DFT results

| formula | space group | case | method | remark | result | lab value |
|---|---|---|---|---|---|---|
| NaFr2H3 | I4/mmm | - | r2SCAN meta-GGA | - | harmonic mean of the directional hole effective masses 2.351 mₑ | - |
| ordered Mg0.75Hg0.25Se | R-3m | - | r2SCAN meta-GGA | - | harmonic mean of the directional hole effective masses 0.513 mₑ | - |
| copper indium sulfide | Pna21 | - | r2SCAN meta-GGA | - | harmonic mean of the directional hole effective masses 0.272 mₑ | CuInS2 (roquesite, I-42d): hole mass 1.3 m_e (Hall effect) |
| ThFr2I6 | P-3m1 | - | TASK | doubtful | harmonic mean of the directional hole effective masses 1.409 mₑ | - |
| MgAl2HfO6 | R3 | - | DFT (PBEsol) | doubtful | harmonic mean of the directional hole effective masses 1.095 mₑ | - |
| Zn3CdMg2O6 | P3m1 | - | mTASK | - | harmonic mean of the directional hole effective masses 1.192 mₑ | - |
| GaB4P4Sb | I-4 | - | r2SCAN meta-GGA | - | harmonic mean of the directional hole effective masses 0.337 mₑ; arithmetic mean of the Voigt and Reuss shear moduli 119.8 GPa; polycrystalline Young's modulus (Hill) 277.3 GPa; C11 275.2 GPa; C12 53.67 GPa | - |
| B5P2AsSb2 | Imm2 | - | r2SCAN meta-GGA | - | harmonic mean of the directional hole effective masses 0.228 mₑ | - |
| MgSrS2 | Pmmn | - | TASK | - | harmonic mean of the directional hole effective masses 0.791 mₑ | - |
| Al2CaAs2 | R-3m | - | r2SCAN meta-GGA | - | harmonic mean of the directional hole effective masses 0.196 mₑ | - |
| Al6InAs3Sb4 | R3m | - | r2SCAN meta-GGA | - | harmonic mean of the directional hole effective masses 0.231 mₑ | - |
| WO3 | Pbcn | at 8 GPa | DFT (PBEsol) | doubtful: the result may have an error that comes from the set-up or the analysis | harmonic mean of the directional hole effective masses 1.863 mₑ | - |
| SnBa4S5 | I4/m | - | TASK | doubtful | harmonic mean of the directional hole effective masses 0.615 mₑ | - |
| MgCaRb2Sb2 | P-4m2 | on the lattice of Rb2CaMgBi2 | LDA (VWN) | doubtful | harmonic mean of the directional hole effective masses 0.845 mₑ | - |